Computed values

| Crystal | Symmetry | System | Functional | Calculated band gap [eV] |
|---|---|---|---|---|
| Ag2HgBr2I2 | P1 | -0.75% biaxial strain in the (010) plane | mTASK | 2.29 |
| calcium rhodium aluminum phosphide (Ca₂Rh₅AlP₂) | P4/mbm | - | r2SCAN meta-GGA | 0.00 |
| Tl2MnInO6 | P1 | - | HSE06 hybrid DFT | 0.84 |
| CsO₈ | C2/m | - | r2SCAN meta-GGA | 0.00 |